First-principles data

compound, space group, system, theory, remark, result, lab value
rhombohedral La3TiAl8 intermetallic, #160, -, r2SCAN, -, mean atoms-in-molecules (AIM) basin volume for La 23.0 Å^3; mean atoms-in-molecules (AIM) basin volume for Ti 16.4 Å^3; mean atoms-in-molecules (AIM) basin volume for Al 20.9 Å^3, -
orthorhombic Rb2LiPS4, #70, -, r²SCAN+rVV10, -, me* 2.80 m0, -
monoclinic potassium silver lead fluoride K2Ag2PbF6, #12, -, r2SCAN, -, electron occupation of the 6p subshell per lead atom 0.7; centre of gravity of the occupied Pb 6p states with respect to the top of the valence band -3.76 eV; electron occupation of the 2p subshell per fluorine atom 5.7; centre of gravity of the occupied F 2p states with respect to the top of the valence band -3.04 eV, -
1L WSi2N4 in contact with Cu3Au(111), -, -, r²SCAN+rVV10, -, work of adhesion W_adh for rigid separation 0.439 J/m2; vertical distance between the monolayer and the surface 3.222 Å; contact work function 5.034 eV; vacuum-level shift ΔE_vac upon sheet adsorption -0.807 eV, -
jadeite (NaAlSi2O6), C2/c, electrons, r²SCAN with spin–orbit coupling, -, thermopower at 300 K for a doping level of 1e+18 cm⁻³ -388 uV/K; thermopower at 300 K for a doping level of 1e+19 cm⁻³ -199 uV/K; thermopower at 300 K for a doping level of 1e+20 cm⁻³ -61 uV/K, -
monoclinic yttrium tantalum carbide Y2Ta2C3, #12, -, r2SCAN, -, Bader partial charge averaged over Y sites 1.73 e; Bader partial charge averaged over Ta sites 1.35 e; Bader partial charge averaged over C sites -2.05 e, -
TaVO4, I41md, -, r²SCAN+U, -, C11 495 GPa; C12 33.0 GPa; C13 156 GPa; C33 404 GPa; C44 96.8 GPa; C66 48.1 GPa, -
Ba3MgGe2, Ibam, at 300 K, r2SCAN, -, 50% quantile of the κL-weighted phonon frequency distribution for a 100 nm grain size 34 cm^-1; 90% quantile of the κL-weighted phonon frequency distribution for a 100 nm grain size 80 cm^-1, -
NaSrAlH6, F-43m, -, r2SCAN, without LO-TO splitting, highest-frequency Γ mode without LO–TO splitting 1585 cm^-1, -
orthorhombic Y2Ga3Al intermetallic, #69, -, r2SCAN, -, real relative permittivity (n² − k²) at 633 nm 5.6; imaginary part of the dielectric constant at a wavelength of 633 nm 17, -
tetragonal TaV2Pt intermetallic, #131, -, r2SCAN, -, cell volume per atom 15.2 Å³ per atom, -
rhombohedral KBe2(BO3)F2 (potassium fluoroboratoberyllate), #167, temp. 300 K, r2SCAN, -, 90% thermal conductivity accumulation frequency 591 cm^-1, -
amorphous Al65Si30Ta5 oxide, -, -, HSE06, a learned potential made the glass, calculated bandgap with tail states 5.443 eV, -
tetragonal barium titanium nitride BaTiN2, #122, -, PBEsol, -, bulk modulus B 102 GPa, -
Cu2CdGeTeS3, Cm, "F on S's site, site 2a at 0.88 0 0.73, in the growth that favours it most", r²SCAN with HSE06 band edges, -, formation energy (EF = Eg/2) 1.12 eV, -
Pt2RhSb, Cmmm, -, r2SCAN, -, electron occupation of the 5d subshell per platinum atom 9.0; centre of gravity of the occupied Pt 5d states with respect to the Fermi energy -3.64 eV; electron occupation of the 4d subshell per rhodium atom 8.4; centre of gravity of the occupied Rh 4d states with respect to the Fermi energy -2.43 eV; electron occupation of the 5s subshell per antimony atom 1.6; centre of gravity of the occupied Sb 5s states with respect to the Fermi energy -10.32 eV, -
orthorhombic ScMgCo intermetallic, #63, -, r2SCAN, -, C11 98.8 GPa; C12 32.5 GPa; C13 58.8 GPa; C22 84.4 GPa; C23 46.8 GPa; C33 94.0 GPa, -
monoclinic Ba3Ti2O6(O2), #12, -, r²SCAN+U+rVV10, -, formation energy from the elements -3.10 eV per atom, -
4H-SiC, P63mc, "O on C's site, site 2b at 1/3 2/3 0.44", r²SCAN with HSE06 band edges, further charges may be stable, number of unpaired spins in charge state +2 0.00; number of unpaired spins in charge state +1 1; number of unpaired spins in charge state 0 0.00, -
trigonal PdSeS, #156, -, r²SCAN+rVV10, -, electric field gradient Vzz at Se 2.58 ×10²¹ V/m²; quadrupole asymmetry parameter for selenium 0.00; electric field gradient Vzz at S 0.90 ×10²¹ V/m²; quadrupole asymmetry parameter for sulfur 0.00; magnitude of e²qQ/h at the S site 1.51 MHz; S NQR frequency ν_NQR (highest line) 0.755 MHz, -
tetragonal AgCuHgGeS4, #82, "point defect Li_Hg, in the growth environment that most promotes this defect", r²SCAN with HSE06 band edges, -, "E_f(q = 0, EF = E_VBM) 0.87 eV; E_f(q = -1, EF = E_VBM) 0.92 eV", -
AgAlGeO4, C2, -, PBEsol, doubtful, hole effective mass (harmonic mean over directions) 4.693 m0, -
orthorhombic zinc cadmium indium sulfide Zn3Cd2In2S8, #22, -, PBEsol, -, formation energy from the elements -0.67 eV per atom, -
NbMn2 Laves phase, -, -, revPBE, -, a-axis lattice constant 4.846 Å; cell parameter along the c axis 7.972 Å, "a = 4.872, c = 7.975 Å (C14)"
orthorhombic GeSe (germanium(II) selenide), #63, -, r²SCAN+D4, -, shear modulus G 17 GPa; Young's modulus (Y) 43 GPa, -
tetragonal magnesium mercury cadmium sulfide Mg2HgCdS4, #121, point defect In_Cd, HSE06, -, (+1/0) CTL above the VBM 2.55 eV; donor ionization energy (+1/0) 0.04 eV, -
orthorhombic MnFe intermetallic, #51, -, r2SCAN, -, largest atom-resolved magnetic moment 3.62 μ_B; magnetization 0.00 T; magnitude of the spin polarization at the Fermi level 0.00 %, -
Zr2InC MAX phase, -, -, HSE06 with spin–orbit coupling, -, undoped electrical conductivity over relaxation time along the a axis at 300 K 440 ×10¹⁸ per Ω m s; undoped electrical conductivity over relaxation time along the a axis at 600 K 440 ×10¹⁸ per Ω m s; undoped electrical conductivity over relaxation time along the a axis at 900 K 440 ×10¹⁸ per Ω m s; relaxation-time-normalized electrical conductivity of the undoped crystal parallel to the c axis at 300 K 71 ×10¹⁸ per Ω m s; relaxation-time-normalized electrical conductivity of the undoped crystal parallel to the c axis at 600 K 72 ×10¹⁸ per Ω m s; relaxation-time-normalized electrical conductivity of the undoped crystal parallel to the c axis at 900 K 73 ×10¹⁸ per Ω m s, -
orthorhombic potassium indium iodide KInI2, #62, -, "an independent-particle absorption spectrum (r²SCAN, shifted to HSE06's gap)", -, calculated absorption onset offset E_onset − Eg 0.11 eV; optical anisotropy Δn (589 nm) 1.111, -
antifluorite dirubidium selenide, #225, conduction electrons, HSE06 with spin–orbit coupling, -, thermopower at 600 K for a doping level of 1e+18 cm⁻³ -440 uV/K; thermopower at 600 K for a doping level of 1e+19 cm⁻³ -247 uV/K; thermopower at 600 K for a doping level of 1e+20 cm⁻³ -89 uV/K, -
InAlF4, C2/c, -, r²SCAN shifted to the HSE06 gap, -, "E_onset (direct absorption, α = 1/μm) 3.86 eV; calculated excess of the optical onset over the energy gap 0.66 eV; E_onset (direct absorption, α = 10/μm) 3.93 eV; linear absorption coefficient (direct transitions, 589 nm) 0.00 per μm; photovoltaic efficiency limit of a 0.5 μm film from direct optical transitions 0.1 %", -
amorphous Ni44Au31B18P7, -, -, r2SCAN, a learned potential made the glass, ρ 11.9 g/cm^3, -